DFT results

Task: estimate the PET-OMAD-S+D3(BJ) (machine-learned potential) result for CsKLi2Te2 (space group P-3m1).
Answer: lowest optical phonon at the zone centre (negative if imaginary) 57.06 cm⁻¹